Simulation summary

| Crystal | Symmetry | Theory | Unscreened intraband plasma energy [eV] | Minimum Drude plasma frequency over polarization directions [eV] | Lowest plasmon energy [eV] | Fraction of incident sunlight absorbed by an opaque specimen [%] | Fraction of daylight transmitted by a 10-nm-thick film [%] | Width of the photon-energy range with hyperbolic dispersion [eV] |
|---|---|---|---|---|---|---|---|---|
| orthorhombic Zr<sub>2</sub>Zn<sub>3</sub>In | Fmmm | DFT-r2SCAN | 3.22 | 2.99 | 14.60 | 50 | 28 | 0.00 |